DFT results

## HgZnSe2 (space group P3m1)
PBE+D3(BJ) results
computed band gap: 0.00 eV

## CeAlSi (space group I41md)
DFT-PBE results
volume: 21.5 Å³ per atom

## Al5Ru4Co (space group P4/mmm)
DFT (r2SCAN) results
volume: 12.9 Å³ per atom

## FeI2 (space group P-3m1), double counting: following, kelvin: 600
PBEsol+DMFT at 600 K, paramagnetic results
gap of the paramagnet by DMFT: 3.0 eV
paramagnet's largest lasting local moment along one axis by DMFT: 3.9 μB
largest instantaneous local moment along one axis by DMFT: 3.89 μB

## Li3CuS2 (space group Ibam)
r²SCAN+rVV10 results
electron effective mass: 0.38 electron masses

## AgLi2Ge2 (space group I4_1/amd)
anisotropic Eliashberg theory in PBEsol results
superconducting temperature by anisotropic Eliashberg theory: 0.0 K

## CoThCaH5 (space group I4mm)
DFT (r2SCAN) results
density: 6.43 g/cm³
cohesive energy: 3.49 eV/atom

## InB2P2As (space group P3m1)
PET-OMat-S (machine-learned potential) results
elastic constant C44: 51.87 GPa
Poisson's ratio (Hill average): 0.271
Vickers hardness (empirical estimate): 7.733 GPa
longitudinal speed of sound in a polycrystal: 5.960 km/s
transverse speed of sound in a polycrystal: 3.342 km/s
elastic Debye temperature: 435.0 K

## SnSi7 (space group R3)
PET-MAD-S 1.6 (machine-learned potential) results
lowest optical phonon at the zone centre (negative if imaginary): 103.0 cm⁻¹

## (110) Pt2FeMo surface (space group P4/mmm), 3.8 Å film
DFT-PBEsol results
surface energy: 2.59 J/m²

## NbTa2TiC4 (space group P2/m), -1.6% uniaxial strain along [010]
MACE-MPA-0 (machine-learned potential) results
energy relative to the unstrained cell: 4.448 meV/atom
uniaxial stress, positive in tension: -8.158 GPa

## Ru2ErP2 (space group I4/mmm)
DFT (r2SCAN) results
highest vibration at Γ, without the longitudinal shift: 443 cm⁻¹
lowest optical vibration: 100 cm⁻¹
root-mean-square frequency of the vibrations: 248 cm⁻¹

## LiMn2O6P (space group P-1)
r²SCAN+U results
computed least direct gap: 2.09 eV

## spinel Cr2MgO4
r²SCAN+U results
density: 4.39 g/cm³
lab value: density = 4.415 g/cm³ (magnesiochromite, X-ray density)

## cristobalite-type BPO4, at 4.5 GPa
PBE+D3(BJ) results
remark: doubtful
hole mass (harmonic mean over directions): 2.201 m_e

## α-Ga2O3 (space group R-3c)
hybrid DFT (HSE06) results
computed band gap: 4.64 eV
lab value: band gap = 5.1 eV (α, corundum)